formula; space group; theory; compression modulus [GPa]
MnFe2GeN; #140; DFT (r2SCAN); 129
Nb5Mo; #123; DFT (r2SCAN); 188
Pd2PtAl; #69; DFT (r2SCAN); 192
Rh8SnSb2; Immm; DFT (r2SCAN); 197